DFT results

| crystal | symmetry | system | method | remark | result |
|---|---|---|---|---|---|
| Au₄CaSb | F4̄3m | - | r²SCAN | - | ε1 at 633 nm 4.2; imaginary part of the dielectric constant at a wavelength of 633 nm 21 |
| AgAlMg₂Se₄ | I4̄2m | - | r²SCAN | - | Eg (r2SCAN, no SOC) 2.43 eV |
| K5La4Si4O16F | I-4 | - | r²SCAN | - | one-dimensional rms displacement of K atoms at 0 K 0.055 angstrom; one-dimensional rms displacement of La atoms at 0 K 0.033 angstrom; one-dimensional rms displacement of Si atoms at 0 K 0.042 angstrom; one-dimensional rms displacement of O atoms at 0 K 0.060 angstrom; one-dimensional rms displacement of F atoms at 0 K 0.069 angstrom |
| As₃LaO₉ | Cmcm | - | r²SCAN | - | E(VB) − E(VB−1) 0.00 eV |
| C₃NV₂Zr₂ | R3̄m | - | r²SCAN | - | N(E) within ~0.2 eV of EF 0.511 states/eV per atom |
| Sc₄Sn₃ | I4̄3d | - | r²SCAN | - | E_form -0.72 eV/atom |
| In₂LiPaTe₄ | P2/m | - | HSE | - | calculated minimum direct band gap 0.76 eV; calculated energy gap including spin-orbit interaction 0.40 eV; calculated direct gap Eg,dir with spin-orbit coupling included 0.77 eV |
| Ga₂HfMgN₄ | P2/m | - | r²SCAN | - | median photon energy of the optical transitions 7.046 eV |
| FeGa₅Y | P4/mmm | - | r²SCAN | - | mean combined spin moment of each Fe atom and the polarization it induces 1.64 μ_B |
| CoGa₄Sc₅ | P4/mmm | - | r²SCAN | - | stiffness matrix element C11 125 GPa; stiffness matrix element C12 58.0 GPa; stiffness matrix element C13 82.7 GPa; stiffness matrix element C33 90.7 GPa; stiffness matrix element C44 74.8 GPa; stiffness matrix element C66 78.3 GPa |
| GaCrO3 | C2/c | - | r²SCAN+U and HSE06 | - | ε_inf 4.09; ε0 − ε∞ 5.12; refractive index 2.02; birefringence 0.107; normal-incidence reflectance below the band gap 0.114; electronic dipole polarizability 6.38 Å³ per formula unit |
| I₆SrTh | C2/c | - | r²SCAN+rVV10 | - | mean atoms-in-molecules (AIM) basin volume for Sr 20.3 Å^3; mean atoms-in-molecules (AIM) basin volume for Th 22.9 Å^3; mean atoms-in-molecules (AIM) basin volume for I 54.5 Å^3 |
| CdSb-type SbZn | - | O atom occupying a Sb lattice site (O_Sb), defect formation energy minimized over growth conditions | r²SCAN with HSE06 band edges | - | formation energy for EF in the middle of the band gap 1.49 eV |
| CuF₆Pt (011̄) surface | P1̄ | a half layer of F termination above a half layer of F and 2 F | r²SCAN | - | outward relaxation of surface F atoms relative to the slab center 0.01 angstrom |
| C₁₅H₁₃Cl₃EuN₃O | P1̄ | - | r²SCAN+rVV10 | - | E_hull 204 meV/atom; E_coh 5.06 eV/atom; mass per unit volume 2.12 g/cm³ |
| At₄Ta | C2/m | S atom occupying an At lattice site (S_At) (site 3 of 3), substitution level 1/24 | HSE06+D3(BJ) | doubtful: it includes the strain energy of another functional's geometry | substitution energy 0.37 eV |